| crystal | symmetry | method | result |
|---|---|---|---|
| La₆YS₈ | Fm3̄m, #225 | r2SCAN+rVV10 | volume 26.4 Å³ per atom |
| Tl₂ZrI₄Cl₂ | C2/m, #12 | r2SCAN+rVV10 | electron mass within layers 1.1 m_e; electron density of states mass 1.4 m_e; effective density of conduction states at 300 K 4e+19 per cm³; distance to the next conduction band 0.43 eV; hole mass 0.95 m_e; hole mass within layers 0.86 m_e |